Simulation summary

Within r²SCAN+U, ordered Na$_{0.5}$Li$_{0.5}$NiO$_{2}$ (C2/m) is found to have a maximum on-site magnetic moment of 0.98 Bohr magnetons, a saturation magnetisation μ_0M_s of 0.00 T and an energy of the lowest non-ferromagnetic order relative to the ferromagnetic state of -5 meV per magnetic atom.